Computed values

crystal  space group  method  reflectance (450 nm) [%]  reflectance (550 nm) [%]  reflectance (633 nm) [%]  reflectance (650 nm) [%]
YNi₂P₂  P4/nmm  r2SCAN meta-GGA  49  48  48  47
BaCu₃Si₂  C2/m  r2SCAN meta-GGA  44  48  51  53
Rh₇Ir₃  C2/m  r2SCAN meta-GGA  78  81  81  81
Rh5Pt  P4/mmm  r2SCAN meta-GGA  77  81  82  82
ZrNbAu  P4/nmm  r2SCAN meta-GGA  53  52  51  52
Ti₂TaPd  P4/mmm  r2SCAN meta-GGA  48  57  63  64
Ti₄SiC₂  Cmcm  r2SCAN meta-GGA  49  48  44  44
Y2Pt6Ge  C2/m  r2SCAN meta-GGA  54  55  57  57
Sc₂Se  Cmcm  r2SCAN meta-GGA  31  42  44  44
HoPd₂Si₂  I4/mmm  r2SCAN meta-GGA  42  52  59  59
LaPtGe₂  Immm  r2SCAN meta-GGA  47  47  47  48
BiUTe  P4/nmm  r²SCAN+rVV10  37  33  33  35
PaCu₄Al₂  I4/mmm  r2SCAN meta-GGA  49  58  58  58
alpha-NaHg  -  r2SCAN meta-GGA  29  69  82  83
Ca₃Mg₂Rh  C2/c  r2SCAN meta-GGA  57  59  59  60
Ba₃Cu₄As₄  C2/m  r2SCAN meta-GGA  37  42  43  43